DFT results

At the DD-RSH-CAM level, silicon substituting for gallium in Ga2CuAsTe2 in I-4m2, #119 shows a transition level ε(0/+) measured from the VBM of 1.14 eV and a transition level ε(0/+) measured down from the CBM of 0.04 eV.
According to r²SCAN+rVV10 with HSE06 band edges, Ge on Mg's site in MgCdGe2As4 in I-4 has a transition level ε(+/2+) measured from the VBM of 0.64 eV, a transition level ε(+/2+) measured down from the CBM of 0.47 eV, a transition level ε(0/+) measured from the VBM of 0.80 eV and a transition level ε(0/+) measured down from the CBM of 0.31 eV.
At the r²SCAN with HSE06 band edges level, the vanadium self-interstitial in V3LaO9 in P21/m, #11 (remark: further charges may be stable) shows a transition level ε(4+/5+) measured from the VBM of 1.47 eV, a transition level ε(4+/5+) measured down from the CBM of 2.73 eV, a transition level ε(3+/4+) measured from the VBM of 1.85 eV, a transition level ε(3+/4+) measured down from the CBM of 2.35 eV, a transition level ε(2+/3+) measured from the VBM of 2.15 eV and a transition level ε(2+/3+) measured down from the CBM of 2.05 eV.
At the HSE level, Si on Ga's site in CuPt-ordered GaAlAs2 in R3m shows a transition level ε(0/+) measured from the VBM of 1.70 eV and a transition level ε(0/+) measured down from the CBM of 0.01 eV.
According to HSE, C on Ga's site next to S on N's site in wurtzite GaN in P63mc has a transition level ε(+/2+) measured from the VBM of 2.48 eV and a transition level ε(+/2+) measured down from the CBM of 0.71 eV.
According to DD-RSH-CAM, Nb on Ti's site in ZrTiO4 in P2/c (remark: further charges may be stable) has a transition level ε(0/+) measured from the VBM of 4.23 eV and a transition level ε(0/+) measured down from the CBM of 1.40 eV.
According to HSE, carbon substituting for oxygen in Li2GeO3 in Cmc21, #36 (crystallographic site 4a located at 0, 0.37, 0.86) (remark: further charges may be stable) has a transition level ε(2-/-) measured from the VBM of 4.92 eV and a transition level ε(2-/-) measured down from the CBM of 0.75 eV.
At the DD-RSH-CAM level, Na vacancy in KNaNdTaO5 in P4/nmm (remark: 4f levels left out) shows a transition level ε(2+/3+) measured from the VBM of 1.72 eV and a transition level ε(2+/3+) measured down from the CBM of 5.09 eV.
According to r²SCAN with HSE06 band edges, Al vacancy in Ga7AlO12 in P-1 has a transition level ε(3-/2-) measured from the VBM of 2.61 eV and a transition level ε(3-/2-) measured down from the CBM of 1.76 eV.
According to DD-RSH-CAM, La on Ca's site in SrCaSn in Pnma has a transition level ε(0/+) measured from the VBM of 0.61 eV and a transition level ε(0/+) measured down from the CBM of 0.00 eV.
At the r²SCAN with HSE06 band edges level, interstitial Si in Mg2SiSe4 in Pnma (remark: further charges may be stable) shows a transition level ε(2+/4+) measured from the VBM of 0.54 eV, a transition level ε(2+/4+) measured down from the CBM of 2.52 eV, a transition level ε(0/2+) measured from the VBM of 1.34 eV, a transition level ε(0/2+) measured down from the CBM of 1.72 eV, a transition level ε(2-/0) measured from the VBM of 2.29 eV and a transition level ε(2-/0) measured down from the CBM of 0.77 eV.
At the r²SCAN+rVV10 with HSE06 band edges level, interstitial hydrogen in K2TeI6 in P21/c, #14 shows a transition level ε(0/+) measured from the VBM of 1.19 eV, a transition level ε(0/+) measured down from the CBM of 0.98 eV, a transition level ε(-/0) measured from the VBM of 1.47 eV and a transition level ε(-/0) measured down from the CBM of 0.70 eV.